Formula	Theory	Remark	κ_tot(300 K) [W/mK]	κ_e at 300 K [W/mK]	Phonon thermal conductivity at 300 K [W/mK]
amorphous Ni44Ti27Al19P10	r2SCAN	a learned potential made the glass; some cells are partly ordered; this method failed its lab check	4.37	3.64	0.73
amorphous Zr77P23	r2SCAN	a learned potential made the glass; this method failed its lab check	4.45	3.92	0.53